Sr2PdAgAl4 (Amm2) / DFT (r2SCAN) / absorption of a small sphere in water (400 to 700 nm): 22 μm²/μm³ / absorption of a small sphere in water (700 to 1350 nm): 7.5 μm²/μm³
GaAs/Al0.375Ga0.625As on GaAs0.375P0.625(001) / HSE06+SOC / electron barrier from the first layer into the second: 0.062 eV / hole barrier from the first layer into the second: 0.228 eV / computed first layer's gap: 1.428 eV / computed second layer's gap: 1.718 eV
crystalline Ta3ScN4 on amorphous HfO2 with 7 O/nm² between them / r2SCAN with HSE06 band edges (remark: a learned potential made the glass; doubtful) / hole barrier: 3.315 eV
SnGaMg (#107) / DFT (r2SCAN) / unscreened plasma energy of free electrons: 9.70 eV / least unscreened plasma energy over polarisations: 8.17 eV / lowest plasmon: 13.13 eV / plasmonic quality −ε1/ε2 at 633 nm: 1.3 / sunlight absorbed by an opaque piece: 15 % / daylight through a 10 nm film: 10 %